{"formula": "SbAsTe3", "sg": "C2/m, #12", "xc": "ensemble Monte Carlo (on r2SCAN's valleys corrected by HSE06)", "electron drift velocity reduction from E_peak to 2E_peak [%]": 11, "maximum electron drift velocity [10⁷ cm/s]": 0.62, "field strength at which the electron drift velocity rises to 90% of its maximum [kV/cm]": 16, "longitudinal electron mobility (∥ E, Monte Carlo) [cm2/V·s]": 510, "average energy per electron in an electric field of 100 kV/cm [eV]": 0.253, "mean electron velocity over the first 50 nm of travel (E = 100 kV/cm) [10⁷ cm/s]": 0.73}